Calculated properties

| Compound | Symmetry | Functional | E_form [eV/atom] |
|---|---|---|---|
| Hg2Zn3S2Te3 | Imm2 | DFT (PBEsol) | -0.36 |